Simulation summary

Calculations on GaZn2AgS4 (I-42m) with r2SCAN+D4 yield a volume of the conventional unit cell of 324.1 Å³ and a number of atoms in the cell of 16.

With DFT (r2SCAN), we obtain for PaOs2 (Fd-3m) a volume of the conventional unit cell (24 atoms) of 430.6 Å³.

With DFT (PBEsol), we obtain for In5P3Sb2 (Imm2) a volume of the conventional unit cell of 575.0 Å³ and a number of formula units Z of 2.

With DFT (r2SCAN), we obtain for TiHfBa2O6 (Fm-3m) (remark: doubtful: the cells may differ in a second way, such as a distortion that only some of them made, so their differences needn't come from the stated change) a volume of the conventional unit cell (40 atoms) of 544.2 Å³.

With r2SCAN+rVV10, we obtain for NH4NaI2 (P-42m) a volume of the conventional unit cell of 142.6 Å³ and a number of formula units Z of 1.

With SevenNet-l3i5 (machine-learned potential), we obtain for SnSe2 (I4/mcm) a volume of the conventional unit cell (Z = 4) of 319.5 Å³ and a volume per atom of 26.62 Å³.

Calculations on CoBaLiH6 (R3m) with DFT (r2SCAN) yield a volume of the conventional unit cell (hexagonal axes, 27 atoms) of 316.2 Å³.

Calculations on body-centered cubic Ag with sX-LDA yield a volume of the conventional unit cell (2 atoms) of 34.91 Å³.

With DFT (r2SCAN), we obtain for InRhZr (P-62m) a volume of the conventional unit cell of 169.4 Å³ and a number of atoms in the cell of 9.

With DFT (r2SCAN), we obtain for Fe9Ge3O16 (R3m) a volume of the conventional unit cell (hexagonal axes) of 876.1 Å³, a number of atoms in the cell of 84 and a volume per atom of 10.43 Å³.

With PET-OMat-S (machine-learned potential), we obtain for IrCoPt2Si4 (Pm) a volume of the conventional unit cell of 114.1 Å³, a number of formula units Z of 1 and a volume per atom of 14.26 Å³.

With PBEsol+D3, we obtain for Ca3NBi (P6_3/mmc) a volume of the conventional unit cell of 237.1 Å³ and a number of atoms in the cell of 10.